Simulation summary

compound & space group & case & method & remark & result \\
\hline
Cd2TaN3 & C2/m & +1.6% uniaxial strain along [100] & HSE06 & - & calculated minimum vertical band gap 2.266 eV; energy difference ΔE with respect to the unstrained lattice 2.145 meV/atom; applied uniaxial stress (σ > 0 for tension) 3.386 GPa \\
HfO$_{2}$(010) [Pbca]/MgSiN$_{2}$(010) [Pna2$_{1}$] stack & - & - & r2SCAN+rVV10 with HSE06 band edges & - & valence band discontinuity ΔE$_{v}$ (positive if higher in the film) -0.877 eV; conduction band discontinuity ΔE$_{c}$ (positive if higher in the film) -0.455 eV \\
orthorhombic MoTa$_{3}$S$_{8}$ & Ama2, No. 40 & - & r2SCAN+rVV10 & - & energy barrier for interlayer sliding 0.13 meV/Å²; barrier height for layer gliding (at the higher-barrier gap where there are two) 0.13 meV/Å² \\
tetragonal BeCd$_{4}$Se$_{5}$ & I$\bar{4}$, No. 82 & - & GW (G0W0@r2SCAN) & - & calculated smallest direct gap 2.23 eV; quasiparticle renormalization factor Z at the VBM 0.78; quasiparticle weight at the conduction band minimum 0.81; calculated band-gap energy (incl. SOC) 2.12 eV; calculated direct band gap with SOC 2.12 eV \\
monoclinic CaGe$_{3}$S$_{4}$ & Pm, No. 6 & - & r2SCAN+rVV10 & doubtful: this method may have relaxed the cell to another structure than the given one & ΔE$_{f}$ -0.84 eV atom⁻¹ \\
rhombohedral ZrYTe$_{2}$ & R$\bar{3}$m, No. 166 & - & r2SCAN & - & CIE 1976 a,b chroma 42; lightness index L* 75; colour coordinate a* 1; b* (yellowness/blueness) 42; minimum plasma energy over polarizations 2.18 eV; second-largest principal plasma energy ħω_p as a fraction of the largest 0.72 \\
CsH3P2O6 & P-1 & (110) surface, ending in H over O, from the bulk band edges & r2SCAN & - & surface electron affinity (EA) -0.27 eV \\
orthorhombic Mn$_{2}$MoB$_{4}$ & Immm, No. 71 & (130) slab & r2SCAN & - & WF 3.96 eV \\